Computed values

We ran HSE06 hybrid DFT on Ca2PdIn (P4/mmm) and found that its electronic density of states near the Fermi level (within about 0.2 eV) is 0.378 states/eV per atom and its ⟨v<sub>F</sub>⟩ is 7.788 10⁵ m/s.